DFT results

r2SCAN+rVV10 predicts that trigonal As2Ca2Sr (P-3m1) has an elastic constant C11 of 76.0 GPa, an elastic constant C12 of 33.2 GPa, an elastic constant C13 of 28.6 GPa, an elastic constant C33 of 48.9 GPa, an elastic constant C44 of 34.0 GPa and an elastic constant C14 of -5.1 GPa.
r²SCAN gives MnMoN2 (P63/mmc) an avg. spin mag. moment per Mn (own + induced) of 4.83 μB.
r2SCAN+D4 gives the (100) surface of Ba2Sr2P2O (I4/mmm) (7.2 Å film) a surface energy of 0.97 J m⁻².
MGGAC predicts that monoclinic Bi3CuO6 (P2/m) (remark: doubtful) has a hole effective mass (harmonic mean over directions) of 1.750 m₀.
r2SCAN+rVV10 shifted to the HSE06 gap predicts that FrPbCl3 (P4/mbm) has a photon energy at which the direct absorption coefficient reaches 1 μm⁻¹ of 2.99 eV, a calculated absorption edge offset above Eg of 0.12 eV, a photon energy at which the direct absorption coefficient reaches 10 μm⁻¹ of 3.79 eV, a direct absorption coefficient at 589 nm of 0.00 per μm and a limiting efficiency of a 0.5-micrometre-thick solar cell based on the direct absorption spectrum of 5.0 %.
r²SCAN gives monoclinic Ag5BiS6 (C2/m) an Im ε_inter at ħω = 3 eV of 5.6 and an Im ε_inter at ħω = 5 eV of 5.9.
r²SCAN gives CsCdN3O6 (R3) (remark: doubtful) a hole effective mass (harmonic mean over directions) of 1.515 m₀.
r²SCAN gives orthorhombic Co6GaMn5 (Cmmm) a V/N of 11.4 Å3/atom.
r²SCAN gives ZnRuTaO6 (P42nm) a maximum spin moment within an atomic sphere of 1.53 μB and a stabilization energy of the best altermagnetic state over the best competing magnetic state of -32 meV per magnetic atom.
r²SCAN predicts that tetragonal BaHf2O7Sr2 (I4/mmm) has a Pugh's ratio B/G of 1.68, a vl of 6.01 km/s, a sound velocity vT (shear mode) of 3.47 km/s, a Debye velocity of 3.85 km/s, a Debye temperature TD of 465 K and a κ_min of 1.2 W/(m K).
r²SCAN gives the (10-10) surface of Ir3Si2 (P-3m1) (ending in half a plane of Ir over IrSi) an outward relaxation of surface Ir atoms relative to the slab center of -0.28 Å.
HSE gives the Ca_Zr–F_i center in monoclinic O2Zr (P2_1/c) (remark: Ca_Zr–F_i(-1) can rearrange into a lower defect; the host may rearrange around Ca_Zr–F_i(-1); Ca_Zr–F_i can rearrange into a lower defect; the host may rearrange around Ca_Zr(0); F_i can rearrange into a lower defect) a binding energy for Ca_Zr⁰ + F_i⁻¹ ⇌ (Ca_Zr–F_i)⁻¹ (energy released on pairing) of 1.80 eV.
r²SCAN gives CsRbK2Cd4As4 (C2/m) (+1.2% uniaxial strain along [001]) a min. optical phonon freq. at Γ (imag. as negative) of 37.46 cm-1.
r2SCAN+rVV10 predicts that triclinic C12H16N6NiO2S2 (P-1) has a saturation magnetic polarisation Js of 0.058 T.
r²SCAN gives cubic O7Sc2Ti2 (Fd-3m) a V/N of 10.8 Å3/atom.
GGA-PBEsol gives Mg2YTaO6 (R3) a bulk modulus B0 of 147 GPa.